Simulation summary

Task: estimate the rigid-ion Morse (force field) result for rock-salt barium oxide [Fm$\bar{3}$m].
Answer: unit cell volume (Z = 4) 166.5 Å³

Task: estimate the PET-OMat-S (machine-learned potential) result for Ag$_{5}$Se$_{2}$Cl [C2/m].
Answer: conventional cell volume (Z = 2) 353.3 Å³

Q: What does r2SCAN+D3(BJ) give for BeCd$_{3}$O$_{4}$ [I$\bar{4}$2m]?
A: The unit-cell volume (16 atoms) is 208.0 Å³ and the volume per atom is 13.00 Å³.

Task: estimate the r2SCAN result for Cr3C6Te4 [P-3m1].
Answer: volume of the conventional unit cell 255.1 Å³ and number of atoms in the cell 13

Task: estimate the PET-OMat-S (machine-learned potential) result for Sr2MgMoO6 [P-1].
Answer: cell volume 126.8 Å³, number of atoms in the cell 10 and volume per atom 12.68 Å³

Q: What does PBE give for hafnium silicate [P$\bar{4}$m2]?
A: The volume of the unit cell (6 atoms) is 62.56 Å³ and the volume per atom is 10.43 Å³.

Task: estimate the r2SCAN+rVV10 result for Au$_{4}$(Se$_{2}$)$_{2}$(S$_{2}$O$_{6}$)Se$_{2}$ [P$\bar{1}$].
Answer: volume of the conventional unit cell (Z = 2) 748.4 Å³

Task: estimate the PBEsol result for molybdenum dinitride [P$\bar{6}$m2].
Answer: cell volume 27.87 Å³ and number of formula units Z 1

Q: What does HSE06 give for Ir4Zn3Si [I4/mmm]?
A: The cell volume V (Z = 2) is 212.3 Å³.

Q: What does MS0 give for B6N5P [Pmm2]?
A: The unit cell volume is 80.99 Å³, the number of formula units Z is 1 and the volume per atom is 6.749 Å³.

Task: estimate the SevenNet-0 (machine-learned potential) result for In$_{2}$Ga$_{3}$As$_{2}$Sb$_{3}$ [R3m].
Answer: volume of the conventional unit cell (hexagonal axes) 896.4 Å³ and number of formula units Z 3

Q: What does r2SCAN give for SnGeSeTe [P4mm]?
A: The conventional cell volume (4 atoms) is 112.4 Å³.

Task: estimate the mBEEF result for BeAu2SiTe4 [I-42m].
Answer: cell volume (Z = 2) 432.1 Å³ and volume per atom 27.01 Å³

Q: What does SCAN+rVV10 give for In$_{2}$Te$_{2}$BrI [Cm]?
A: The volume of the unit cell is 448.2 Å³ and the number of formula units Z is 2.

Task: estimate the PBEsol result for Ta$_{3}$Pd$_{2}$ [I4/mmm].
Answer: volume of the conventional unit cell 163.8 Å³, number of atoms in the cell 10 and volume per atom 16.38 Å³

Q: What does HSE06+D3(BJ) give for C5F2BrI2N [P21/c]?
A: The volume of the conventional unit cell (44 atoms) is 878.8 Å³ and the volume per atom is 19.97 Å³.

Q: What does B3LYP give for η-AuSn4 [Ccce]?
A: The unit cell volume is 552.0 Å³ and the number of formula units Z is 4.

Q: What does LDA give for MnCoSn [P6$_{3}$/mmc]?
A: The cell volume V is 82.28 Å³ and the number of atoms in the cell is 6.

Task: estimate the r2SCAN result for ZrAgZn [P6$_{3}$/mmc].
Answer: cell volume V 105.8 Å³ and number of atoms in the cell 6

Task: estimate the r2SCAN result for SrCaS2 [I41/amd].
Answer: unit cell volume (16 atoms) 407.8 Å³

Q: What does PBEsol give for HfTiZr2O8 [P-1]?
A: The unit cell volume (12 atoms) is 144.2 Å³ and the volume per atom is 12.02 Å³.

Task: estimate the EAM (force field) result for CoNi$_{4}$ [I4/m].
Answer: cell volume V 115.1 Å³ and number of atoms in the cell 10

Q: What does N12 give for Lu$_{2}$TaNbSe$_{8}$ [C2]?
A: The unit cell volume is 559.2 Å³ and the number of formula units Z is 2.

Q: What does BLYP give for LiScF4 [R-3m]?
A: The cell volume (hexagonal axes, Z = 3) is 211.2 Å³.

Q: What does HSE06 give for Ta$_{2}$WSi$_{2}$ [P4/mbm]?
A: The cell volume V is 151.1 Å³ and the number of atoms in the cell is 10.

Q: What does PBEsol give for Ti$_{3}$NiCu$_{2}$ [P$\bar{3}$m1]?
A: The volume of the unit cell (Z = 1) is 82.02 Å³ and the volume per atom is 13.67 Å³.

Q: What does HSE06 give for Al$_{7}$TiV$_{7}$BO$_{28}$ [P1]?
A: The cell volume V (44 atoms) is 490.2 Å³.

Q: What does r2SCAN give for Li$_{2}$Pt$_{3}$ [R$\bar{3}$m]?
A: The unit cell volume (hexagonal axes, Z = 3) is 210.3 Å³.

Q: What does PBE give for MoRu [P4/mmm]?
A: The conventional cell volume (2 atoms) is 29.93 Å³ and the volume per atom is 14.96 Å³.

Q: What does r2SCAN give for Ra$_{2}$PdO$_{3}$ [Immm]?
A: The cell volume V is 226.4 Å³, the number of atoms in the cell is 12 and the volume per atom is 18.87 Å³.

Task: estimate the HSE06 result for Cu$_{3}$TaSeS$_{3}$ [R3m].
Answer: cell volume V (hexagonal axes, 24 atoms) 532.3 Å³

Q: What does HSE06+D3 give for CsAsS [C2/m]?
A: The unit cell volume is 400.4 Å³ and the number of atoms in the cell is 12.